DFT results

Formula & Space group & Method & Conventional cell volume (hexagonal axes) [Å³] & Number of atoms in the cell \\
\hline
SnCu2Se2Br2 & R-3m & r2SCAN & 526.1 & 21 \\